First-principles data

1. Na₂CuV₂O₄F₆·2H₂O [P2₁/c]: r²SCAN and HSE06 centre of the most intense infrared absorption band 3581 1/cm, integrated molar absorption coefficient of the strongest IR band 855 km/mol, ΣI_IR 10500 km/mol, highest longitudinal-optic (LO) polar mode frequency 3603 1/cm
2. AgCdInSe₃ (silver cadmium indium selenide) [Cm], hole-type charge carriers: HSE06 + SOC thermopower at room temperature for a doping level of 1e+18 cm⁻³ 529 μV K⁻¹, thermopower at room temperature for a doping level of 1e+19 cm⁻³ 333 μV K⁻¹, thermopower at room temperature for a doping level of 1e+20 cm⁻³ 151 μV K⁻¹, thermopower at room temperature for a doping level of 1e+21 cm⁻³ 25 μV K⁻¹
3. intermetallic Sr₃Al₄Sn₂ [P-62m]: r²SCAN free-carrier plasma frequency 3.50 eV, rms band velocity at the Fermi level 5.85 ×10⁵ m/s, product of resistivity and mean free path 25.7 ×10⁻¹⁶ Ω m², min. plasma freq. 3.05 eV, Drude plasma energy (maximum over directions) 4.25 eV, resistivity scaling figure of merit ρλ for the best axis 17.9 ×10⁻¹⁶ Ω m²
4. intermetallic TiTaIrPt [I-4m2]: r²SCAN cell volume per atom 15.5 Å³/atom